monoclinic RuNb4Ta4 [C2/m, no. 12]; DFT (r2SCAN); total magnetic moment per atom 0.0 μ_B/atom